First-principles data

With r²SCAN, we obtain for Sr3AgSbO6 in R-3c (600 K) a 50% quantile of the κ_L-weighted phonon frequency distribution for a 100 nm grain size of 74 cm-1 and a 90% quantile of the κ_L-weighted phonon frequency distribution for a 100 nm grain size of 292 cm-1.
Calculations on half-Heusler ThPtSn (300 K) with r²SCAN yield a 50% quantile of the κ_L-weighted phonon frequency distribution for a 100 nm grain size of 71 cm-1 and a 90% quantile of the κ_L-weighted phonon frequency distribution for a 100 nm grain size of 133 cm-1.
Calculations on NaH6TeO6F in R3 (300 K) with r2SCAN+rVV10 yield a 50% quantile of the κ_L-weighted phonon frequency distribution for a 100 nm grain size of 57 cm-1 and a 90% quantile of the κ_L-weighted phonon frequency distribution for a 100 nm grain size of 135 cm-1.
With r2SCAN+rVV10, we obtain for BaCaTe2 in R-3m (at 300 K) a 50% quantile of the κ_L-weighted phonon frequency distribution for a 100 nm grain size of 54 cm-1 and a 90% quantile of the κ_L-weighted phonon frequency distribution for a 100 nm grain size of 94 cm-1.
With r²SCAN, we obtain for KBeP3O9 in P212121 (300 K) a 90% quantile of the κ_L-weighted phonon frequency distribution for a 100 nm grain size of 531 cm-1.
With r²SCAN, we obtain for AgGeSiP3 in Cm (300 K) a 50% quantile of the κ_L-weighted phonon frequency distribution for a 100 nm grain size of 74 cm-1 and a 90% quantile of the κ_L-weighted phonon frequency distribution for a 100 nm grain size of 186 cm-1.
Calculations on ordered CdSn0.5Si0.5P2 in I-4 (600 K) with r²SCAN yield a 50% quantile of the κ_L-weighted phonon frequency distribution for a 100 nm grain size of 47 cm-1 and a 90% quantile of the κ_L-weighted phonon frequency distribution for a 100 nm grain size of 97 cm-1.
Calculations on BiCrSbO6 in P42nm (600 K) with r2SCAN+U yield a 50% quantile of the κ_L-weighted phonon frequency distribution for a 100 nm grain size of 76 cm-1 and a 90% quantile of the κ_L-weighted phonon frequency distribution for a 100 nm grain size of 221 cm-1.